Computed values

Sr2BaGa [P4mm, No. 99] | DFT-PBEsol | unit cell volume (Z = 1): 165.0 Å³ | volume per atom: 41.25 Å³
CaZn2GaAl [Imm2, No. 44] | MACE-MPA-0 (machine-learned potential) | volume of the unit cell (Z = 2): 193.8 Å³
orthorhombic NiGe [Pnma] | DFT-PBEsol | unit-cell volume (8 atoms): 104.7 Å³
NiSi [P4/mmm] | DFT-r2SCAN | volume of the unit cell: 21.86 Å³ | number of atoms in the cell: 2 | volume per atom: 10.93 Å³